tetragonal InBi in P4₂/mnm was studied in HSE06 hybrid DFT, where its unit cell volume equals 324.7 Å³ and its number of formula units Z equals 4.
Within DFT (PBEsol), orthorhombic HfGeW₂Si₂ in Amm2 is found to have a unit cell volume (Z = 2) of 183.1 Å³.
anatase TiO2 in I41/amd was studied in rSCAN, where its unit cell volume equals 137.3 Å³ and its number of atoms in the cell equals 12.
orthorhombic In₂STe₂ in Imm2 was studied in r2SCAN meta-GGA, where its unit cell volume (Z = 2) equals 340.2 Å³ and its volume per atom equals 34.02 Å³.
Within DFT (PBEsol), monoclinic ScBi₂S₄Br in C2/m (remark: doubtful: it relaxed to a cell whose proportions differ from the given one's by over 8%) is found to have a unit cell volume of 368.3 Å³ and a number of atoms in the cell of 16.
B1 AlN was studied in r2SCAN meta-GGA, where its unit cell volume equals 65.63 Å³ and its number of atoms in the cell equals 8.
B20 AuBe was studied in r2SCAN meta-GGA, where its unit cell volume equals 103.0 Å³ and its number of atoms in the cell equals 8.
Within DFT (PBEsol), cubic GeTe is found to have a unit cell volume of 213.0 Å³ and a number of atoms in the cell of 8.
cubic Cu₃Re₄O₁₂ in Im3̄ was studied in r2SCAN+U, where its unit cell volume equals 409.6 Å³ and its number of formula units Z equals 2.
Within DFT (PBEsol), tetragonal FeTh₂N₄ in I4/mmm is found to have a unit cell volume (14 atoms) of 173.6 Å³.
cubic Na₄H₃I in Pm3̄m was studied in DFT (PBEsol), where its unit cell volume equals 178.0 Å³, its number of formula units Z equals 1 and its volume per atom equals 22.25 Å³.
cubic Pb in Fm3̄m was studied in MACE-MPA-0 (machine-learned potential), where its unit cell volume equals 125.1 Å³, its number of atoms in the cell equals 4 and its volume per atom equals 31.27 Å³.
orthorhombic Sc₃Ga in Immm was studied in rMS-RPBEl, where its unit cell volume equals 179.0 Å³ and its number of atoms in the cell equals 8.
Within Stillinger-Weber (force field), orthorhombic CdHg₂Se₃ in Imm2 is found to have a unit cell volume (12 atoms) of 335.9 Å³.
triclinic Y₄SeS₄ in P1̄ was studied in DFT (PBEsol), where its unit cell volume equals 210.7 Å³ and its number of atoms in the cell equals 9.
Within r2SCAN+rVV10, trigonal HgInSI in P3m1 is found to have a unit cell volume (4 atoms) of 122.7 Å³ and a volume per atom of 30.67 Å³.
Within r2SCAN meta-GGA, orthorhombic Sr₂Pd₃Sb₂As in Immm is found to have a unit cell volume of 757.1 Å³, a number of formula units Z of 4 and a volume per atom of 23.66 Å³.
Cs5Cd2Tl10 in Amm2 was studied in r2SCAN+rVV10, where its unit cell volume equals 1304 Å³ and its number of atoms in the cell equals 34.
Within r2SCAN meta-GGA, trigonal ZnSbAsO₆ in P312 is found to have a unit cell volume of 97.11 Å³, a number of atoms in the cell of 9 and a volume per atom of 10.79 Å³.
rock-salt InAs in Fm3̄m was studied in r2SCAN meta-GGA, where its unit cell volume (8 atoms) equals 183.9 Å³ and its volume per atom equals 22.98 Å³.
Sn2Ge3SeTe4 in R3m was studied in rev-vdW-DF2, where its unit cell volume (hexagonal axes) equals 892.3 Å³ and its number of formula units Z equals 3.
cubic Y2O3 in Ia-3 was studied in r2SCAN+D4, where its unit cell volume (80 atoms) equals 1187 Å³.
Within DFT (PBEsol), tetragonal Hf₄InSn in P4/mcc is found to have a unit cell volume (12 atoms) of 259.8 Å³ and a volume per atom of 21.65 Å³.
cubic CsKTa₂O₆ in Fm3̄m was studied in SevenNet-0 (machine-learned potential), where its unit cell volume equals 547.0 Å³ and its number of formula units Z equals 4.
tetragonal PdCuH in P4/mmm was studied in r2SCAN+rVV10, where its unit cell volume equals 28.92 Å³, its number of formula units Z equals 1 and its volume per atom equals 9.640 Å³.
Within r2SCAN meta-GGA, 9R-CsNiF₃ is found to have a unit cell volume (hexagonal axes) of 726.7 Å³ and a number of formula units Z of 9.
rhombohedral In₄GaP₂Sb₃ in R3m was studied in r2SCAN meta-GGA, where its unit cell volume (hexagonal axes) equals 900.5 Å³ and its number of formula units Z equals 3.
Within DFT-LDA, monoclinic Ca₅MgSSe₅ in Cm is found to have a unit cell volume of 563.8 Å³, a number of formula units Z of 2 and a volume per atom of 23.49 Å³.
rhombohedral Sc₂GeS in R3̄m was studied in r2SCAN meta-GGA, where its unit cell volume (hexagonal axes, Z = 3) equals 233.7 Å³.
TaAg6Sb in P4/mmm was studied in TM, where its unit cell volume (Z = 1) equals 142.5 Å³.
Within Stillinger-Weber (force field), 8H-ZnS in P63mc is found to have a unit cell volume of 316.0 Å³ and a number of atoms in the cell of 16.
Within PET-OMat-S (machine-learned potential), triclinic Pt₄PdFe₇ in P1̄ is found to have a unit cell volume of 163.8 Å³ and a number of formula units Z of 1.